Computed values

r2SCAN predicts that KNa3Ag2As2 (Pm) has a formation energy from the elements of -0.46 eV per atom. r2SCAN predicts that VBO4 (I-4) has a formation energy from the elements of -2.49 eV per atom. r2SCAN predicts that RaSrAm2O6 (P21/m) has a formation energy from the elements of -3.03 eV per atom. r2SCAN+rVV10 predicts that CaPbSnTe3 (Imm2) has a formation energy from the elements of -0.88 eV per atom. r2SCAN predicts that Ag2CdGeTe4 (I-42m) has a formation energy from the elements of -0.21 eV per atom. r2SCAN+rVV10 predicts that tellurium tetrachloride (TeCl4) (C2/c) has a formation energy from the elements of -0.80 eV per atom. Experimentally, it has a formation enthalpy of -78 kcal/mol (298 K). r2SCAN gives a random alloy of Co2Fe0.25Ta0.75Ga (Fm-3m) a formation energy from the elements of -0.32 eV per atom. r2SCAN gives MnSn2S4 (Imma) a formation energy from the elements of -0.56 eV per atom. r2SCAN+rVV10 predicts that 2H-TaSe2 (P63/mmc) (no spin) has a formation energy from the elements of -0.93 eV per atom. r2SCAN predicts that Ac2CrO6 (C2/c) has a formation energy from the elements of -3.04 eV per atom. r2SCAN gives NiRhIr4 (P4/mmm) a formation energy from the elements of 0.01 eV per atom. r2SCAN predicts that CaZrAs (Cmme) has a formation energy from the elements of -0.65 eV per atom.